Simulation summary

DFT (PBEsol) run on Sn₃Si₃N₈ in Pm, No. 6 finished: ΔH_mix relative to Si₃N₄ (P63/m) and Sn₃N₄ (P63/m) = 117.3 meV/atom